Au3 Pd4 Sb1 (I4/mmm) | r2SCAN | resistivity times mean free path along worst axis: 17.6 ×10⁻¹⁶ Ω m²
sphalerite-type CdSe, -1% isotropic strain within the (110) plane | PBEsol (remark: without LO-TO splitting) | highest zone-center phonon: 171 cm⁻¹; vs lab value: unstrained CdSe (zincblende, F-43m): zone-centre TO phonon 169 cm⁻¹ (300 K)